| compound | space group | case | theory | r2SCAN+U BTE lattice thermal conductivity κ$_{lat}$ at 300 K, averaged over x, y and z [W/(m·K)] |
|---|---|---|---|---|
| NaCo2AuO4 | P-6m2 | temperature: 300 | Boltzmann equation in r2SCAN+U | 39.45 |